Simulation summary

- CaCuSi2 (P21/m): r²SCAN cell volume 141.0 Å³, number of formula units Z 2
- corundum-type V$_{2}$O$_{3}$: r²SCAN cell volume (hexagonal axes) 301.7 Å³, number of formula units Z 6
- TiTaB$_{3}$ (titanium tantalum boride) (Cmcm): GGA-PBE cell volume (20 atoms) 194.2 Å³, volume per atom 9.710 Å³
- In7Sb2 (P-31m): PET-OMat-S (machine-learned potential) cell volume (Z = 1) 251.5 Å³
- PdGe$_{4}$ (palladium germanide) (Ccce): r²SCAN cell volume (Z = 4) 357.2 Å³, volume per atom 17.86 Å³
- CrTl (Fd-3m): GGA-PBEsol cell volume (16 atoms) 321.7 Å³, volume per atom 20.10 Å³
- ordered Zr$_{0.125}$Ti$_{0.875}$Si (Amm2): PET-OMAD-S (machine-learned potential) cell volume (32 atoms) 472.0 Å³
- ordered ZrFe$_{4}$Si$_{0.5}$Ge$_{1.5}$ (Amm2): HSE06 (remark: doubtful) cell volume 408.6 Å³, number of atoms in the cell 28